DFT results

Task: estimate the SOGGA result for LaCaSi4 in I-4m2.
Answer: unit cell volume 245.3 Å³, number of atoms in the cell 12 and volume per atom 20.45 Å³

Task: estimate the PET-MAD-S 1.6 (machine-learned potential) result for YSc3Al2N6 in Pm.
Answer: unit-cell volume (Z = 1) 138.8 Å³ and volume per atom 11.56 Å³

Task: estimate the HSE result for HfNiCuAl in Imm2.
Answer: volume of the conventional unit cell 114.7 Å³, number of atoms in the cell 8 and volume per atom 14.34 Å³

Q: What does EAM (force field) give for Ti2Pt in I4/mmm?
A: The unit-cell volume is 101.6 Å³ and the number of atoms in the cell is 6.

Task: estimate the r²SCAN result for IrGaAl4 in I41/amd.
Answer: conventional cell volume (24 atoms) 419.0 Å³

Task: estimate the r²SCAN result for TaMoPt2 in I4/mmm.
Answer: volume of the conventional unit cell (8 atoms) 125.0 Å³

Task: estimate the GGA-PBE result for Y2(CN2)3 (yttrium carbodiimide) in C2/m.
Answer: unit-cell volume (Z = 2) 367.2 Å³ and volume per atom 16.69 Å³

Q: What does GGA-PBEsol give for NdInO in P4/nmm?
A: The volume of the unit cell (6 atoms) is 129.6 Å³.

Task: estimate the r2SCAN+D4 result for Te2SO7 in Pmn21.
Answer: unit cell volume 278.6 Å³ and number of atoms in the cell 20

Task: estimate the r²SCAN result for Sr2Rh3As4 in P4mm.
Answer: volume of the conventional unit cell (Z = 1) 183.1 Å³

Task: estimate the GGA-PBEsol result for NbMo2 in Fmmm.
Answer: conventional cell volume 191.5 Å³ and number of atoms in the cell 12

Q: What does DFT-LDA give for CoPtCu6 in P-6m2?
A: The unit cell volume (Z = 1) is 91.75 Å³ and the volume per atom is 11.47 Å³.

Task: estimate the GGA-PBE result for TiN in P63/mmc.
Answer: cell volume (Z = 2) 38.30 Å³

Q: What does PET-OMat-S (machine-learned potential) give for CoPtNiSi3 in Pmm2 (remark: doubtful: it relaxed to a cell whose proportions differ from the given one's by over 8%)?
A: The volume of the unit cell is 82.79 Å³ and the number of atoms in the cell is 6.

Q: What does r²SCAN give for SrRu2O8 in I-4?
A: The cell volume is 357.1 Å³, the number of atoms in the cell is 22 and the volume per atom is 16.23 Å³.

Q: What does HSE give for Y5Ta2O12 in C2/m?
A: The volume of the conventional unit cell is 506.9 Å³ and the number of formula units Z is 2.